Calculated properties

FeWP₂ (P6₃/mmc) by PBEsol => conventional cell volume 103.0 Å³, number of formula units Z 2, volume per atom 12.88 Å³
ordered AlSb₀.₂₅P₀.₇₅ (P-43m) by PET-OMAD-S (machine-learned potential) => unit cell volume 179.1 Å³, number of atoms in the cell 8, volume per atom 22.38 Å³
B₂AsN (P-4m2) by MACE-MPA-0 (machine-learned potential) (remark: doubtful: it relaxed to a cell whose proportions differ from the given one's by over 8%) => unit cell volume (Z = 1) 38.98 Å³, volume per atom 9.745 Å³
La3Ni (Pnma) by HSE06+D3 => unit cell volume 447.4 Å³, number of atoms in the cell 16
P₄Se₃ (tetraphosphorus triselenide) (Pnma) by HSE06+D3(BJ) => cell volume 677.7 Å³, number of atoms in the cell 28, volume per atom 24.20 Å³
PbO₂ (lead(IV) oxide) (Fm-3m) by HSE06 => unit cell volume (Z = 4) 146.3 Å³
Sr2Ag3In (Cm) by r²SCAN => unit cell volume (Z = 2) 319.1 Å³, volume per atom 26.59 Å³
ZnTiMoO₆ (P-42₁m) by r2SCANh => volume of the unit cell (18 atoms) 192.8 Å³